First-principles data

Crystal & Space group & Functional & Result \\
\hline
ScPd2Ga & Fm-3m & r2SCAN & stiffness coefficient c$_{11}$ 166 GPa; stiffness coefficient c$_{12}$ 129 GPa; stiffness coefficient c$_{44}$ 54.1 GPa \\
Mg3Pd2Ga2 & R-3m & r2SCAN & stiffness coefficient c$_{11}$ 182 GPa; stiffness coefficient c$_{12}$ 93.8 GPa; stiffness coefficient c$_{13}$ 35.0 GPa; stiffness coefficient c$_{33}$ 128 GPa; stiffness coefficient c$_{44}$ 33.3 GPa; stiffness coefficient c$_{14}$ 3.8 GPa \\
GaP$_3$Sr$_3$ & Cmce & r2SCAN+rVV10 & stiffness coefficient c$_{11}$ 96.2 GPa; stiffness coefficient c$_{12}$ 32.9 GPa; stiffness coefficient c$_{13}$ 25.1 GPa; stiffness coefficient c$_{22}$ 90.7 GPa; stiffness coefficient c$_{23}$ 34.5 GPa; stiffness coefficient c$_{33}$ 107 GPa \\
As$_3$Ba$_3$Sc & P2$_1$/c & r2SCAN+rVV10 & stiffness coefficient c$_{11}$ 62.9 GPa; stiffness coefficient c$_{12}$ 25.2 GPa; stiffness coefficient c$_{13}$ 28.8 GPa; stiffness coefficient c$_{22}$ 51.0 GPa; stiffness coefficient c$_{23}$ 23.5 GPa; stiffness coefficient c$_{33}$ 59.4 GPa \\
Sb$_4$ScY$_2$Zr & P2/m & r2SCAN+rVV10 & stiffness coefficient c$_{44}$ 63.6 GPa; stiffness coefficient c$_{55}$ 64.0 GPa; stiffness coefficient c$_{66}$ 46.2 GPa; stiffness coefficient c$_{15}$ -24.8 GPa; stiffness coefficient c$_{25}$ 24.6 GPa; stiffness coefficient c$_{35}$ -0.4 GPa \\
N$_4$Sc$_5$Zr & C2/m & r2SCAN & stiffness coefficient c$_{11}$ 316 GPa; stiffness coefficient c$_{12}$ 76.8 GPa; stiffness coefficient c$_{13}$ 70.5 GPa; stiffness coefficient c$_{22}$ 334 GPa; stiffness coefficient c$_{23}$ 64.9 GPa; stiffness coefficient c$_{33}$ 280 GPa \\
HfRuZn$_4$ & F-43m & r2SCAN & stiffness coefficient c$_{11}$ 306 GPa; stiffness coefficient c$_{12}$ 88.5 GPa; stiffness coefficient c$_{44}$ 90.4 GPa \\
Ag2Au2Bi & C2/m & r2SCAN & stiffness coefficient c$_{44}$ 20.1 GPa; stiffness coefficient c$_{55}$ 15.5 GPa; stiffness coefficient c$_{66}$ 19.0 GPa; stiffness coefficient c$_{15}$ 0.3 GPa; stiffness coefficient c$_{25}$ -7.7 GPa; stiffness coefficient c$_{35}$ -3.2 GPa \\
Al$_2$Ca$_2$LaNi$_4$ & C2/m & r2SCAN & stiffness coefficient c$_{11}$ 95.4 GPa; stiffness coefficient c$_{12}$ 46.4 GPa; stiffness coefficient c$_{13}$ 51.1 GPa; stiffness coefficient c$_{22}$ 128 GPa; stiffness coefficient c$_{23}$ 55.5 GPa; stiffness coefficient c$_{33}$ 107 GPa \\
SeSnTi & P4/nmm & r2SCAN & stiffness coefficient c$_{11}$ 164 GPa; stiffness coefficient c$_{12}$ 66.8 GPa; stiffness coefficient c$_{13}$ 44.4 GPa; stiffness coefficient c$_{33}$ 194 GPa; stiffness coefficient c$_{66}$ 70.4 GPa \\
Ca2Mg3Rh2 & C2/m & r2SCAN & stiffness coefficient c$_{46}$ 0.7 GPa \\
Ge$_7$Ti$_{10}$ & P-31m & r2SCAN & stiffness coefficient c$_{11}$ 279 GPa; stiffness coefficient c$_{12}$ 91.5 GPa; stiffness coefficient c$_{13}$ 63.3 GPa; stiffness coefficient c$_{33}$ 261 GPa; stiffness coefficient c$_{44}$ 80.3 GPa; stiffness coefficient c$_{15}$ 19.4 GPa \\
Au$_2$BaSe$_4$Sn & I222 & r2SCAN+rVV10 & stiffness coefficient c$_{11}$ 68.2 GPa; stiffness coefficient c$_{12}$ 33.2 GPa; stiffness coefficient c$_{13}$ 19.3 GPa; stiffness coefficient c$_{22}$ 36.7 GPa; stiffness coefficient c$_{23}$ 24.1 GPa; stiffness coefficient c$_{33}$ 42.3 GPa \\
AuTeI & P21/c & r2SCAN+rVV10 & stiffness coefficient c$_{44}$ 18.5 GPa; stiffness coefficient c$_{55}$ 13.6 GPa; stiffness coefficient c$_{66}$ 5.1 GPa; stiffness coefficient c$_{15}$ -3.2 GPa; stiffness coefficient c$_{25}$ 1.3 GPa; stiffness coefficient c$_{35}$ -6.1 GPa \\
KSrAsO$_4$·8H$_2$O & I4$_1$md & r2SCAN & stiffness coefficient c$_{11}$ 75.1 GPa; stiffness coefficient c$_{12}$ 32.2 GPa; stiffness coefficient c$_{13}$ 28.4 GPa; stiffness coefficient c$_{33}$ 51.4 GPa; stiffness coefficient c$_{44}$ 11.2 GPa; stiffness coefficient c$_{66}$ 17.4 GPa \\
P$_3$Y$_2$Zr & I4/mmm & r2SCAN & stiffness coefficient c$_{11}$ 196 GPa; stiffness coefficient c$_{12}$ 85.6 GPa; stiffness coefficient c$_{13}$ 32.1 GPa; stiffness coefficient c$_{33}$ 255 GPa; stiffness coefficient c$_{44}$ 57.0 GPa; stiffness coefficient c$_{66}$ 106 GPa \\